Computed values

At the r2SCAN+rVV10 level, monoclinic NH₄Ga(NH₃)F₄ (C2/m, #12) shows a number of 4s electrons per gallium atom in filled states of 0.5, a Ga 4s-band center vs. VBM (occupied states) of -5.19 eV, a number of 4p electrons per gallium atom in filled states of 0.6, a Ga 4p-band center vs. VBM (occupied states) of -3.03 eV, a number of 2p electrons per nitrogen atom in filled states of 4.3 and a N 2p-band center vs. VBM (occupied states) of -5.11 eV. At the DFT (r2SCAN) level, tetragonal Rb (elemental rubidium) (I4/mmm, #139) shows a number of 4p electrons per rubidium atom in filled states of 6.0 and an occupied Rb 4p band center relative to the Fermi level of -13.67 eV. According to DFT (r2SCAN), rhombohedral ScRu₂RhGa₄ (R3̄m, #166) has a number of 4s electrons per gallium atom in filled states of 1.0, an occupied Ga 4s band center relative to the Fermi level of -7.43 eV, a number of 4p electrons per gallium atom in filled states of 2.1 and an occupied Ga 4p band center relative to the Fermi level of -3.87 eV. According to r2SCAN+U, monoclinic LiCu₂BP₂O₈(OH)₂ (C2/c, #15) has a number of 3d electrons per copper atom in filled states of 9.2, a Cu 3d-band center vs. VBM (occupied states) of -3.06 eV, a number of 1s electrons per hydrogen atom in filled states of 0.3, a H 1s-band center vs. VBM (occupied states) of -6.82 eV, a number of 2p electrons per boron atom in filled states of 1.1 and a B 2p-band center vs. VBM (occupied states) of -6.58 eV. At the DFT (r2SCAN) level, rhombohedral Sr₂CaPt₇Si₂ (R3̄m, #166) shows a number of 5d electrons per platinum atom in filled states of 9.1, an occupied Pt 5d band center relative to the Fermi level of -3.74 eV, a number of 3p electrons per silicon atom in filled states of 2.9 and an occupied Si 3p band center relative to the Fermi level of -5.24 eV. According to r2SCAN+rVV10, monoclinic C₇H₅BiMoO₂ (C2/c, #15) has a number of 6s electrons per bismuth atom in filled states of 1.8, a Bi 6s-band center vs. VBM (occupied states) of -9.90 eV, a number of 6p electrons per bismuth atom in filled states of 3.0, a Bi 6p-band center vs. VBM (occupied states) of -1.35 eV, a number of 2p electrons per oxygen atom in filled states of 4.5 and an O 2p-band center vs. VBM (occupied states) of -6.46 eV. At the r2SCAN+U level, Ca2Cr2O7 (P-1) shows a number of 3d electrons per chromium atom in filled states of 3.9, a Cr 3d-band center vs. VBM (occupied states) of -4.97 eV, a number of 2p electrons per oxygen atom in filled states of 4.9 and an O 2p-band center vs. VBM (occupied states) of -4.06 eV. According to r2SCAN+U, cubic LiAc₂FeO₆ (Fm3̄m, #225) has a number of 2p electrons per oxygen atom in filled states of 4.8 and an O 2p-band center vs. VBM (occupied states) of -1.94 eV. According to r2SCAN+U+rVV10, orthorhombic MnSnOCl₂ (Cmcm, #63) has a number of 3d electrons per manganese atom in filled states of 5.2, a Mn 3d-band center vs. VBM (occupied states) of -3.14 eV, a number of 5s electrons per tin atom in filled states of 1.7, a Sn 5s-band center vs. VBM (occupied states) of -4.20 eV, a number of 5p electrons per tin atom in filled states of 1.2 and a Sn 5p-band center vs. VBM (occupied states) of -2.90 eV. According to DFT (r2SCAN), orthorhombic ScFe₂B₆ (Immm, #71) has a number of 3d electrons per scandium atom in filled states of 1.7, an occupied Sc 3d band center relative to the Fermi level of -3.50 eV, a number of 3d electrons per iron atom in filled states of 6.8, an occupied Fe 3d band center relative to the Fermi level of -3.15 eV, a number of 2p electrons per boron atom in filled states of 2.6 and an occupied B 2p band center relative to the Fermi level of -5.71 eV. At the DFT (r2SCAN) level, hexagonal Mg₃Ag₅Sn (P6₃/mcm, #193) shows a number of 4d electrons per silver atom in filled states of 9.9, an occupied Ag 4d band center relative to the Fermi level of -5.35 eV, a number of 5s electrons per tin atom in filled states of 1.6, an occupied Sn 5s band center relative to the Fermi level of -7.49 eV, a number of 5p electrons per tin atom in filled states of 3.5 and an occupied Sn 5p band center relative to the Fermi level of -3.66 eV. At the DFT (r2SCAN) level, tetragonal Zr₂CuAl (P4/mmm, #123) shows a number of 4d electrons per zirconium atom in filled states of 3.2, an occupied Zr 4d band center relative to the Fermi level of -1.88 eV, a number of 3d electrons per copper atom in filled states of 9.6, an occupied Cu 3d band center relative to the Fermi level of -3.39 eV, a number of 3p electrons per aluminum atom in filled states of 2.3 and an occupied Al 3p band center relative to the Fermi level of -2.69 eV. According to r2SCAN+U, MnScWO6 (P42nm) has a number of 2p electrons per oxygen atom in filled states of 4.9 and an O 2p-band center vs. VBM (occupied states) of -3.53 eV. At the DFT (r2SCAN) level, monoclinic SbP₅ (P2₁/m, #11) shows a number of 5s electrons per antimony atom in filled states of 1.9, an occupied Sb 5s band center relative to the Fermi level of -9.13 eV, a number of 5p electrons per antimony atom in filled states of 2.7, an occupied Sb 5p band center relative to the Fermi level of -4.17 eV, a number of 3p electrons per phosphorus atom in filled states of 3.4 and an occupied P 3p band center relative to the Fermi level of -4.64 eV. According to r2SCAN+rVV10, Sr2AlSbTe5 (Cmc21) has a number of 5p electrons per tellurium atom in filled states of 4.8 and a Te 5p-band center vs. VBM (occupied states) of -2.18 eV. At the DFT (r2SCAN) level, orthorhombic KBi₃O₄I₂ (Amm2, #38) shows a number of 3p electrons per potassium atom in filled states of 6.0, a K 3p-band center vs. VBM (occupied states) of -12.02 eV, a number of 6s electrons per bismuth atom in filled states of 1.7, a Bi 6s-band center vs. VBM (occupied states) of -8.82 eV, a number of 6p electrons per bismuth atom in filled states of 1.5 and a Bi 6p-band center vs. VBM (occupied states) of -3.54 eV. According to DFT (r2SCAN), tetragonal Y₅Rh₄Ir (P4/mmm, #123) has a number of 4d electrons per yttrium atom in filled states of 2.0, an occupied Y 4d band center relative to the Fermi level of -2.61 eV, a number of 4d electrons per rhodium atom in filled states of 8.4, an occupied Rh 4d band center relative to the Fermi level of -2.45 eV, a number of 5d electrons per iridium atom in filled states of 8.1 and an occupied Ir 5d band center relative to the Fermi level of -2.64 eV. At the r2SCAN+rVV10 level, cubic Eu₃CdO (Pm3̄m, #221) shows a number of 2p electrons per oxygen atom in filled states of 4.8 and an occupied O 2p band center relative to the Fermi level of -4.73 eV. According to DFT (r2SCAN), tetragonal FeNiIr₂ (I4̄m2, #119) has a number of 3d electrons per iron atom in filled states of 6.5, an occupied Fe 3d band center relative to the Fermi level of -3.61 eV, a number of 3d electrons per nickel atom in filled states of 8.8, an occupied Ni 3d band center relative to the Fermi level of -2.32 eV, a number of 5d electrons per iridium atom in filled states of 8.0 and an occupied Ir 5d band center relative to the Fermi level of -3.77 eV. At the r2SCAN+rVV10 level, monoclinic Ca₃Th₂HfAs₆ (C2/m, #12) shows a number of 6d electrons per thorium atom in filled states of 2.5, a number of 5f electrons per thorium atom in filled states of 0.6, a Th 5f-band center vs. VBM (occupied states) of -1.28 eV, a number of 5d electrons per hafnium atom in filled states of 2.6, a number of 4s electrons per arsenic atom in filled states of 1.6 and an As 4s-band center vs. VBM (occupied states) of -9.96 eV. According to DFT (r2SCAN), RhP2 (Pnnm) has a number of 4d electrons per rhodium atom in filled states of 8.1, an occupied Rh 4d band center relative to the Fermi level of -3.42 eV, a number of 3p electrons per phosphorus atom in filled states of 3.4 and an occupied P 3p band center relative to the Fermi level of -4.02 eV. At the DFT (r2SCAN) level, LaYCo (P21/m) shows a number of 3d electrons per cobalt atom in filled states of 7.9 and an occupied Co 3d band center relative to the Fermi level of -1.62 eV. At the DFT (r2SCAN) level, cubic HfRhPtZn (F4̄3m, #216) shows a number of 5d electrons per hafnium atom in filled states of 3.0, an occupied Hf 5d band center relative to the Fermi level of -3.61 eV, a number of 4d electrons per rhodium atom in filled states of 8.5, an occupied Rh 4d band center relative to the Fermi level of -2.83 eV, a number of 5d electrons per platinum atom in filled states of 9.0 and an occupied Pt 5d band center relative to the Fermi level of -4.28 eV. According to r2SCAN+rVV10, tetragonal CaLa₂Te₂ (P4/mbm, #127) has a number of 5d electrons per lanthanum atom in filled states of 2.5, an occupied La 5d band center relative to the Fermi level of -2.43 eV, a number of 4f electrons per lanthanum atom in filled states of 0.1, an occupied La 4f band center relative to the Fermi level of -2.17 eV, a number of 5s electrons per tellurium atom in filled states of 1.6 and an occupied Te 5s band center relative to the Fermi level of -12.46 eV.